According to HSE06 + spin-orbit coupling, conduction electrons in AgCuCdSiTe₄ (I4̄) has a thermoelectric power at 300 K and a carrier density of 1e+18 cm⁻³ of -244 uV/K, a thermoelectric power at 300 K and a carrier density of 1e+19 cm⁻³ of -130 uV/K and a thermoelectric power at 300 K and a carrier density of 1e+20 cm⁻³ of -63 uV/K.
According to r2SCAN with HSE06 band edges, a Eu substitutional on La (Eu_La) in lanthanum niobate (LaNbO₄) (I4₁/a) (remark: further charges may be stable) has a PL FWHM (300 K, hole capture, initial charge -1) of 0.48 eV.